{"formula": "Zr5Ge3C", "sg": "P63/mcm", "xc": "r²SCAN", "E_f [eV atom⁻¹]": -1.0}
{"formula": "thallium calcium plutonium bromide TlCa2PuBr8", "sg": "P2/m", "xc": "r2SCAN+U", "Br 4p PDOS per atom integrated over occupied states": 5.5, "centre of gravity of the occupied Br 4p states with respect to the top of the valence band [eV]": -2.12}
{"formula": "monoclinic NiP2", "case": "temperature: 300 K", "xc": "r²SCAN", "median group velocity of heat-carrying phonons along the direction of highest thermal conductivity [km/s]": 3.5, "median lifetime of heat-carrying phonons along the direction of highest thermal conductivity [ps]": 20}
{"formula": "strontium rhodium iridium oxide Sr2RhIrO8", "sg": "P-1", "xc": "r²SCAN", "electron effective mass at 14° from the normal to the ac plane [m0]": 3.1, "CB effective mass m_e* at 25° from the a* direction [m0]": 14, "electron effective mass along a direction 18° from [101] [m0]": 28}
{"formula": "francium silver protactinium selenide FrAgPaSe3", "sg": "Cmcm", "xc": "r2SCAN+rVV10 shifted to the HSE06 gap", "theoretical excess of the optical onset over the energy gap [eV]": 0.10, "optical absorption edge at 10 μm⁻¹ (direct transitions only) [eV]": 4.31, "direct-transition absorption coefficient α(589 nm) [per μm]": 0.00, "ideal PCE at 0.5 μm absorber thickness (direct transitions only) [%]": 7.0}
{"formula": "hardystonite (Ca2ZnSi2O7)", "xc": "r²SCAN", "remark": "signs depend on the cell's orientation", "SHG coefficient d14 [pm/V]": -0.06}
{"formula": "rubidium silver rhodium fluoride RbAgRhF6", "sg": "P312", "xc": "r²SCAN", "average Bader volume per Rb atom [Å3]": 27.6, "average Bader volume per Ag atom [Å3]": 20.7, "average Bader volume per Rh atom [Å3]": 10.7, "average Bader volume per F atom [Å3]": 16.2}
{"formula": "HfNb2Si2C5", "sg": "Cm", "case": "Y_{Nb} (site 1 of 2), 1 out of 6", "xc": "GGA-PBEsol", "density of electronic states g(E) within roughly 0.4 eV on either side of the Fermi level [states/eV per atom]": 0.330}
{"formula": "K2PtBr4", "sg": "P4/mmm", "xc": "HSE06@PBE", "theoretical band gap [eV]": 2.7}
{"formula": "Cu3Ag intermetallic", "sg": "C2/m", "xc": "r²SCAN", "color coordinate L*": 86, "CIELAB a*": 1, "CIELAB b* (+ yellow, − blue)": 10, "chroma C*": 10}
{"formula": "ScIr2 intermetallic", "sg": "P63/mmc", "xc": "r²SCAN", "absorption cross section per unit volume of a small sphere in water from 400 to 700 nm [μm²/μm³]": 9.9, "absorption cross section per unit volume of a small sphere in water from 700 to 1350 nm [μm²/μm³]": 3.1}
{"formula": "La5Co2Cu5", "sg": "C2/m", "xc": "r²SCAN", "theoretical band gap [eV]": 0.0}
{"formula": "Sc3InGaN5", "sg": "Imm2", "case": "(010) surface, 6.8 Å film", "xc": "r²SCAN", "surface ionisation energy [eV]": 4.1}
{"formula": "MgZrCuAu intermetallic", "sg": "F-43m", "xc": "r²SCAN", "shear modulus G [GPa]": 43.9, "Young modulus [GPa]": 117, "Poisson's ratio ν": 0.34, "crystal density [g/cm^3]": 8.95, "B [GPa]": 119, "A_U": 1.1}
{"formula": "manganese tantalum oxide Mn4Ta2O9", "sg": "Cc", "xc": "r2SCAN+U", "elastic stiffness C46 [GPa]": 7.0}
{"formula": "Heusler LuPd2In", "sg": "Fm-3m", "case": "(3 3 1) surface", "xc": "r²SCAN", "surface energy σ [J/m^2]": 1.4}
{"formula": "indium gallium aluminum nitride InGa2Al4N7", "sg": "R3m", "xc": "GGA-PBEsol", "hole effective mass m_h* harmonically averaged over directions [m0]": 0.728}
{"formula": "Pd2AgCu2In intermetallic", "sg": "P-6m2", "xc": "PBEsol+DMFT", "largest long-lived d-shell local moment in the paramagnetic state [μ_B]": 0.010, "instantaneous d-shell moment (maximum over sites) [μ_B]": 0.639, "quasiparticle mass renormalization": 1.010}
{"formula": "TlGeRuO6", "sg": "P312", "xc": "r²SCAN", "size of the O NMR quadrupolar coupling C_Q [MHz]": 5.27, "frequency of the uppermost O NQR line [MHz]": 1.57}
{"formula": "indium ruthenium oxide InRuO4", "sg": "P21/c", "xc": "r2SCAN with spin–orbit coupling", "MAE/V [MJ/m³]": 0.69, "magnetic anisotropy energy (MAE) [meV per magnetic atom]": 0.30}
{"formula": "V2Se3", "sg": "P1", "xc": "r²SCAN", "m_h at 21° to the (001) plane normal [m0]": 3.2, "effective mass of holes at 22° to the bc-plane normal [m0]": 5.3, "hole mass along an axis tilted 19° from [1−11] [m0]": 7.2}
{"formula": "AlGeP", "sg": "P3m1", "xc": "r²SCAN", "r2SCAN gap without SOC [eV]": 1.00}
{"formula": "Au10Zn2Bi", "sg": "Fmmm", "xc": "r²SCAN", "V/N [A^3/atom]": 18}
{"formula": "Nb4InB2As", "sg": "P-6m2", "xc": "r²SCAN", "Nb 4d projected DOS at the Fermi level (states/eV per Nb atom)": 0.51, "In 5s projected DOS at the Fermi level (states/eV per In atom)": 0.002, "In 5p projected DOS at the Fermi level (states/eV per In atom)": 0.040, "B 2p projected DOS at the Fermi level (states/eV per B atom)": 0.018, "As 4s projected DOS at the Fermi level (states/eV per As atom)": 0.001, "As 4p projected DOS at the Fermi level (states/eV per As atom)": 0.075}